Q: What does HSE06 give for NbAsO4 (space group Pna2_1, No. 33)?
A: The theoretical band gap is 4.17 eV.

Task: estimate the HSE06 result for a random alloy of Cd0.75Zn0.25GeP2 (space group I-42d).
Answer: theoretical band gap 1.76 eV

Q: What does r2SCAN+U give for MnMoO4 (space group Cmcm, No. 63)?
A: The theoretical band gap is 2.90 eV.

Q: What does HSE06 give for empressite (AgTe)?
A: The theoretical band gap is 0.84 eV.
As measured, AgTe (Pnma) has a band gap of 0.73 eV (orthorhombic).

Task: estimate the HSE06 result for Fr4AmO4 (space group C2/m).
Answer: theoretical band gap 1.71 eV

Task: estimate the HSE06 result for Sc2SeSF2 (space group P4mm) (1 + 1 superlattice).
Answer: theoretical band gap 1.47 eV

Task: estimate the QSGW result for PbSeS (space group P2/m, No. 10) ((1,1) superlattice).
Answer: theoretical band gap 0.97 eV

Q: What does HSE12s give for Eu2CdBi2 (space group Cmc2_1, No. 36) (remark: doubtful: it relaxed to a cell whose proportions differ from the given one's by over 8%)?
A: The theoretical band gap is 0.37 eV.

Q: What does r²SCAN give for Pr2Cr3Co14 (space group R-3m, No. 166) (remark: 4f levels left out)?
A: The theoretical band gap is 0.00 eV.

Task: estimate the HISS result for Ta4Au (space group I4/m, No. 87) (+2% (110) biaxial strain, out-of-plane dimension fixed).
Answer: theoretical band gap 0.00 eV

Q: What does r2SCAN+rVV10 give for MgPo (space group R-3m, No. 166)?
A: The theoretical band gap is 1.10 eV.

Task: estimate the r²SCAN result for Ti2NbPt3 (space group Imma, No. 74).
Answer: theoretical band gap 0.00 eV

Q: What does HSE03 give for a (100) slab of B19 MoRh (11.0 Å thin film)?
A: The theoretical band gap is 0.00 eV.
When bulk MoRh (phase not stated) is measured, the band gap is 0 eV (a metal, no gap).

Task: estimate the HSE06 result for Gd6CrO12 (space group R-3, No. 148).
Answer: theoretical band gap 1.69 eV

Q: What does GGA-PBEsol give for Se2Te (space group C2, No. 5)?
A: The theoretical band gap is 0.53 eV.

Task: estimate the r²SCAN result for CaBeO2 (space group P3_121, No. 152).
Answer: theoretical band gap 5.87 eV

Task: estimate the HSE06 result for TlC3H2Se (space group P-1, No. 2).
Answer: theoretical band gap 2.14 eV

Task: estimate the HSE12 result for Mg4ZnCdO6 (space group C2) (+2% uniaxial strain along [010], other dimensions held).
Answer: theoretical band gap 4.04 eV

Q: What does HSE06 give for Sn3Ge3Pb2 (space group R3m, No. 160)?
A: The theoretical band gap is 0.00 eV.

Q: What does HSE06 give for K3Ho(PO4)2 (space group P2_1/m, No. 11) (remark: 4f levels left out)?
A: The theoretical band gap is 7.04 eV.

Task: estimate the HSE06 result for Ga5P3Se3 (space group Pc, No. 7).
Answer: theoretical band gap 2.05 eV

Task: estimate the HSE06 result for Ce5Y2O13 (space group R3m, No. 160).
Answer: theoretical band gap 2.72 eV

Q: What does HSE06 give for Rh6AuIn5 (space group Cmmm, No. 65)?
A: The theoretical band gap is 0.00 eV.

Q: What does LC-ωPBE give for MgZnSn2As4 (space group I-4, No. 82) ((100) in-plane biaxial strain of +1%)?
A: The theoretical band gap is 5.37 eV.